We ran PBEsol on Mo2PtCu (Pmm2) and found that its minimum optical phonon frequency ω_min at the Γ point (imaginary modes negative) is 91.42 1/cm.
When Zr2As (I4/mmm) (on the lattice of Ti2As) is calculated with r²SCAN, the minimum optical phonon frequency ω_min at the Γ point (imaginary modes negative) is 121.8 1/cm.
We ran HSE06 on cubic cuprous nitride ((110) plane strained biaxially by +2.4%) and found that its minimum optical phonon frequency ω_min at the Γ point (imaginary modes negative) is 99.47 1/cm.
We ran LDA on Zr2InAl (P4/mmm) (under biaxial strain of +1% in the (100) plane, other dimensions fixed) and found that its minimum optical phonon frequency ω_min at the Γ point (imaginary modes negative) is 99.77 1/cm.
We ran HSE06 on cadmium indium telluride (I4/m) and found that its minimum optical phonon frequency ω_min at the Γ point (imaginary modes negative) is 45.76 1/cm.
When CdZnSe2 (P-4m2) ((001) plane strained biaxially by +1%) is calculated with PBEsol, the minimum optical phonon frequency ω_min at the Γ point (imaginary modes negative) is 51.68 1/cm.
When Y6AlGaSe4 (C2/m) ((001) plane strained biaxially by +1.5%) is calculated with PBEsol, the minimum optical phonon frequency ω_min at the Γ point (imaginary modes negative) is 79.10 1/cm.
We ran PBEsol on YLu3S8 (P1) and found that its minimum optical phonon frequency ω_min at the Γ point (imaginary modes negative) is 60.17 1/cm, its orientationally averaged electronic relative permittivity εr,∞ is 7.541 and its static refractive index n(0) averaged over directions is 2.746.
When tetragonal rutile tin(IV) oxide is calculated with HISS, the minimum optical phonon frequency ω_min at the Γ point (imaginary modes negative) is 139.3 1/cm.
When Fe3In (Pm-3m) is calculated with HISS, the minimum optical phonon frequency ω_min at the Γ point (imaginary modes negative) is 134.7 1/cm.
We ran GFN1-xTB (tight binding) on wurtzite indium monophosphide and found that its minimum optical phonon frequency ω_min at the Γ point (imaginary modes negative) is 46.25 1/cm.
When Ba4Zr4O11 (Amm2) is calculated with MACE-MPA-0 (machine-learned potential) (remark: doubtful), the minimum optical phonon frequency ω_min at the Γ point (imaginary modes negative) is 30.65 1/cm.
When Mn2GeS4 (I-42m) is calculated with PBEsol, the minimum optical phonon frequency ω_min at the Γ point (imaginary modes negative) is 71.81 1/cm.
When Pb2Cd2S3Te (Cm) is calculated with LDA (remark: doubtful: it relaxed to a cell whose proportions differ from the given one's by over 8%), the minimum optical phonon frequency ω_min at the Γ point (imaginary modes negative) is 33.18 1/cm.
We ran PET-MAD-S 1.6 (machine-learned potential) on NaBiTe2 (R-3m) and found that its minimum optical phonon frequency ω_min at the Γ point (imaginary modes negative) is 61.47 1/cm.
When methane (I-43m) (under 0.5 GPa) is calculated with PBEsol+D3(BJ), the minimum optical phonon frequency ω_min at the Γ point (imaginary modes negative) is 188.6 1/cm.